DFT results

LiSr<sub>3</sub>RuO<sub>6</sub> (space group R-3c)
functional: r²SCAN
one-dimensional rms displacement of Li atoms at 0 K: 0.102 Å
one-dimensional rms displacement of Sr atoms at 0 K: 0.038 Å
one-dimensional rms displacement of Ru atoms at 0 K: 0.031 Å
one-dimensional rms displacement of O atoms at 0 K: 0.059 Å

SrPd<sub>3</sub>Sb<sub>2</sub> (space group C2/m)
functional: r²SCAN
enthalpy of formation: -0.77 eV/atom